First-principles data

compound; symmetry; method; remark; result
Ba2Fe2O5; I4/mmm; r2SCAN+U; -; unit-cell volume (18 atoms) 263.0 Å³
BaBr₂Hg; No. 225; r2SCAN+rVV10; -; "cell volume (16 atoms) 500.5 Å³; volume per atom 31.28 Å³"
Co₃IrNb₄Pb₄; No. 215; GGA-PBEsol; -; volume of the conventional unit cell (12 atoms) 222.4 Å³
zinc monoxide; No. 194; r2SCAN+rVV10; -; "unit cell volume 54.14 Å³; number of atoms in the cell 4"
AlAs₂Ga; No. 8; GGA-PBEsol; -; volume of the unit cell (16 atoms) 365.2 Å³
Co₂FeGa₂In₂; No. 69; r²SCAN; doubtful; "volume of the unit cell 433.2 Å³; number of atoms in the cell 28"
ZrCu2Ni2Ga; Imm2; HSE12; -; unit cell volume (Z = 2) 159.8 Å³
LiAl3Ti2O9; P-3; r²SCAN; -; cell volume (Z = 2) 279.3 Å³
Sr3Pd2Ge3; Cmcm; r²SCAN; -; conventional cell volume (Z = 4) 778.2 Å³
Ag₂NbRbS₄; No. 12; r²SCAN; -; "conventional cell volume 869.1 Å³; number of atoms in the cell 32"
Cr2FeF9; Cmcm; PBE+U; -; "volume of the unit cell 722.4 Å³; number of atoms in the cell 48"
Br₂F₂Sn; No. 65; CHGNet 0.3.0+D3(BJ) (machine-learned potential); -; unit-cell volume (10 atoms) 299.4 Å³
Ag₂CdSe₄Si; No. 121; HSE; -; unit-cell volume (Z = 2) 414.4 Å³
AgCuInMg; No. 216; OFR2; -; conventional cell volume (16 atoms) 270.4 Å³
FeNbO₈Ti₂; No. 38; r2SCAN+U; -; unit cell volume (Z = 2) 259.4 Å³
AlN₄Sc₂Y; No. 160; PET-MAD-S 1.6 (machine-learned potential); -; "unit cell volume (hexagonal axes) 271.7 Å³; number of atoms in the cell 24; volume per atom 11.32 Å³"
Ag₈FeGe₃Hg₄O₁₆; No. 5; r²SCAN; -; "unit cell volume 942.1 Å³; number of atoms in the cell 64"
Cu7Hg2Ga7Cl32; P1; r²SCAN; -; "unit cell volume 1237 Å³; number of atoms in the cell 48"
Pb₇S₂Se₂Te₃; No. 12; HSE; -; "unit cell volume 860.9 Å³; number of formula units Z 2; volume per atom 30.75 Å³"
Pt2CuAg; P-3m1; GGA-PBEsol; -; unit cell volume (Z = 1) 58.16 Å³
TaGe; F-43m; revTPSS; -; "unit cell volume 194.7 Å³; number of atoms in the cell 8"
AlMo; No. 227; EAM (force field); -; unit cell volume (16 atoms) 273.5 Å³
Ag₂CdGe; No. 225; GGA-PBE; -; unit-cell volume (16 atoms) 309.8 Å³
tetragonal lead bismuth niobate; -; r²SCAN; -; unit cell volume (28 atoms) 378.6 Å³